Computed values

With r2SCAN, we obtain for SrLa2InN (strontium lanthanum indium nitride) (space group P4/mmm, no. 123) a lattice constant a of 5.136 angstrom, a c of 5.253 angstrom, a calculated density of 5.923 g cm⁻³, a mean distance to the closest neighbouring atom of 2.792 angstrom and an average bond length from Sr to its 2 closest atoms of 2.626 angstrom.